Simulation summary

GaAlP₂ (R3m, No. 160); SevenNet-0 (machine-learned potential); unit cell volume (hexagonal axes) 255.5 Å³; number of formula units Z 3
ordered Cd₀.₅Hg₀.₅S (Cm, No. 8); DFT (PBEsol); cell volume V 400.4 Å³; number of atoms in the cell 16
In₃PAsSb (P3m1, No. 156); DFT (PBE); unit cell volume 184.4 Å³; number of atoms in the cell 6
Ba₂Ca₂Ga₃ (C2/m, No. 12); DFT (r2SCAN); cell volume V (14 atoms) 475.2 Å³